the compound Pd2Al was studied in r2SCAN, where its volume change on formation from the elements equals -5.98 %, its formation enthalpy equals -242.7 kJ/mol, its E_hull (compound itself excluded from the hull) equals -15.6 kJ/mol, its elastic modulus (E) equals 156 GPa, its volume modulus of elasticity equals 174 GPa and its shear modulus G equals 58 GPa.

Y4MgRu3 intermetallic in #123 was studied in r2SCAN, where its energy above the hull (EAH) equals 43 meV per atom, its cohesive energy Ec equals 4.90 eV/atom, its D(EF) equals 0.52 per eV per atom, its bare electronic specific heat coefficient γ equals 9.76 mJ/(mol K²) and its theoretical density equals 6.75 g/cm³.

Within PBEsol+DMFT, the indium manganese phosphide InMnP in #129 is found to have an electronic specific-heat coefficient γ of 10.683 mJ/(mol K²).

Within PBEsol+DMFT, the manganese cobalt nitride MnCoN2 in #115 ((1,1) superlattice) is found to have an electronic specific-heat coefficient γ of 13.060 mJ/(mol K²).

Within PBEsol+DMFT, ordered VSe0.25S1.75 in #156 is found to have an electronic specific-heat coefficient γ of 9.240 mJ/(mol K²).

Within r2SCAN, the aluminum chromium sulfide Al2CrS4 in #74 is found to have an energy above the hull (EAH) of 33 meV per atom, a cohesive energy Ec of 4.33 eV/atom, a D(EF) of 0.07 per eV per atom, a bare electronic specific heat coefficient γ of 1.12 mJ/(mol K²) and a theoretical density of 3.05 g/cm³. Measurements on Al2CrS4 (spinel, Fd-3m) find a density of 3.19 g/cm³ (X-ray density).

the magnesium platinum antimonide MgPt7Sb2 in #139 was studied in r2SCAN, where its energy above the hull (EAH) equals 17 meV per atom, its cohesive energy Ec equals 5.11 eV/atom, its D(EF) equals 0.44 per eV per atom, its bare electronic specific heat coefficient γ equals 10.4 mJ/(mol K²), its theoretical density equals 15.33 g/cm³ and its formation energy E_f calculated with spin–orbit coupling (SOC) equals -0.413 eV/atom.

BaMg3In2 intermetallic in #194 was studied in r2SCAN, where its energy above the hull (EAH) equals 54 meV per atom, its cohesive energy Ec equals 2.29 eV/atom, its D(EF) equals 0.50 per eV per atom, its bare electronic specific heat coefficient γ equals 7.02 mJ/(mol K²) and its theoretical density equals 4.21 g/cm³.

Within r2SCAN, Nb2SnC MAX phase in #194 is found to have an energy above the hull (EAH) of 0.0 meV per atom, a cohesive energy Ec of 6.42 eV/atom, a D(EF) of 0.41 per eV per atom, a bare electronic specific heat coefficient γ of 3.84 mJ/(mol K²), a theoretical density of 8.26 g/cm³ and a formation energy E_f calculated with spin–orbit coupling (SOC) of -0.487 eV/atom. In experiments on Nb2SnC (P63/mmc), the Sommerfeld coefficient is 5.72 mJ/(mol K²) (MAX phase, low-temperature heat capacity) and the density is 8.4 g/cm³.

Within r2SCAN, FePd2 intermetallic in #139 is found to have an energy above the hull (EAH) of 0.0 meV per atom, a cohesive energy Ec of 4.45 eV/atom, a D(EF) of 0.58 per eV per atom, a bare electronic specific heat coefficient γ of 4.11 mJ/(mol K²) and a theoretical density of 10.51 g/cm³.

Within r2SCAN, Ir2ZnSn2 intermetallic in #71 is found to have an energy above the hull (EAH) of 77 meV per atom, a cohesive energy Ec of 4.65 eV/atom, a D(EF) of 0.38 per eV per atom, a bare electronic specific heat coefficient γ of 4.50 mJ/(mol K²), a theoretical density of 12.91 g/cm³ and a formation energy E_f calculated with spin–orbit coupling (SOC) of -0.177 eV/atom.

Within r2SCAN+rVV10, SiO2-Al2O3 glass (molar ratio 91.3:8.7) (remark: a learned potential made the glass) is found to have a vibrational entropy at room temperature of 1.71 k_B per atom and an E_ZPE of 103 meV per atom.

Sr3Pd2Sn9 intermetallic in #71 was studied in r2SCAN, where its energy above the hull (EAH) equals 124 meV per atom, its cohesive energy Ec equals 3.49 eV/atom, its D(EF) equals 0.42 per eV per atom, its bare electronic specific heat coefficient γ equals 14.0 mJ/(mol K²), its theoretical density equals 6.75 g/cm³ and its formation energy E_f calculated with spin–orbit coupling (SOC) equals -0.425 eV/atom.

Within PBEsol+DMFT, a (10-10) slab of iron boride FeB2 (thickness ~10 Å, Ru replacing the outermost Fe atoms) is found to have an electronic specific-heat coefficient γ of 3.087 mJ/(mol K²).

Within PET-OMat, harmonic, on a structure that the potential relaxed and DFT didn't, the tin vanadium oxide Sn3VO5 in #14 is found to have an edge ratio ν_high/ν_low of the lowest-lying vibrational band gap predicted by an ML potential (1 for a gapless spectrum) of 1, a ZPE (MLIP) of 58.7 meV per atom and a harmonic lattice entropy at 298 K from ML force field phonons of 212.4 J/(mol K).

Within PBEsol+DMFT at 600 K with a fixed double counting, Ti5Mn4 intermetallic in #162 (double counting: fixed, bands: pbesol, kelvin: 600) is found to have a magnetic-ion contribution to the states at the poorer edge of the DMFT gap (0 if there is no gap or a wide band sets it) of 0.00 % and an electronic heat capacity coefficient by DMFT of 30.6 mJ/(mol K²).

Within r2SCAN+rVV10, La3CoBi intermetallic in #221 is found to have an energy above the hull (EAH) of 65 meV per atom, a cohesive energy Ec of 4.57 eV/atom, a D(EF) of 0.64 per eV per atom, a bare electronic specific heat coefficient γ of 7.50 mJ/(mol K²), a theoretical density of 7.72 g/cm³ and a formation energy E_f calculated with spin–orbit coupling (SOC) of -0.504 eV/atom.

Within r2SCAN, La2Au3Zn5 intermetallic in #72 is found to have an energy above the hull (EAH) of 13 meV per atom, a cohesive energy Ec of 3.11 eV/atom, a D(EF) of 0.52 per eV per atom, a bare electronic specific heat coefficient γ of 12.3 mJ/(mol K²), a theoretical density of 9.78 g/cm³ and a formation energy E_f calculated with spin–orbit coupling (SOC) of -0.578 eV/atom.

Within r2SCAN+rVV10, TiO2-TeO2 glass (molar ratio 84:16) (remark: a learned potential made the glass) is found to have a vibrational entropy at room temperature of 2.16 k_B per atom and an E_ZPE of 72.9 meV per atom.

Sc4ZrTiO2 in P-3m1 (2 + 2 superlattice) was studied in PBEsol+DMFT (remark: doubtful: the k-mesh, or the interpolation on it, may be too coarse), where its electronic specific-heat coefficient γ equals 15.224 mJ/(mol K²).

Within r2SCAN, Ta2Pd9Zn intermetallic in #123 is found to have an energy above the hull (EAH) of 10 meV per atom, a cohesive energy Ec of 5.00 eV/atom, a D(EF) of 0.18 per eV per atom, a bare electronic specific heat coefficient γ of 5.2 mJ/(mol K²), a theoretical density of 12.78 g/cm³ and a formation energy E_f calculated with spin–orbit coupling (SOC) of -0.473 eV/atom.

Co2NiIn in P4/mmm was studied in PBEsol+DMFT, where its electronic specific-heat coefficient γ equals 103.32 mJ/(mol K²).

Within r2SCAN, the yttrium nickel silicide YNi4Si in #65 is found to have a vibrational entropy S_vib at T = 50 K of 10.2 J/(mol K), a vibrational entropy S_vib at T = 100 K of 46.8 J/(mol K), a vibrational entropy S_vib at T = 200 K of 118.8 J/(mol K), a vibrational entropy S_vib at T = 298 K of 171.0 J/(mol K), a vibrational entropy S_vib at T = 600 K of 270.6 J/(mol K) and a vibrational entropy S_vib at T = 1000 K of 346.2 J/(mol K).

the terbium nickel germanide TbNiGe3 in #65 was studied in r2SCAN, where its energy above the hull (EAH) equals 0.0 meV per atom, its D(EF) equals 0.25 per eV per atom, its bare electronic specific heat coefficient γ equals 2.90 mJ/(mol K²) and its theoretical density equals 8.10 g/cm³.